formula, symmetry, functional, reflectance (λ = 450 nm) [%], reflectance (λ = 550 nm) [%], reflectance (λ = 633 nm) [%], reflectance (λ = 650 nm) [%]
FeNiP, P4/nmm, DFT-r2SCAN, 49, 51, 58, 58
GaPtCu2, P2_1/m, DFT-r2SCAN, 51, 59, 62, 63
SrIrSb, C2/m, r²SCAN+rVV10, 42, 46, 49, 49
Sc4GaPSe2, P2/m, DFT-r2SCAN, 35, 37, 40, 40